In the laboratory, VC (B1, Fm-3m, 8 atoms per cell) shows a unit cell volume of 72.62 Å³.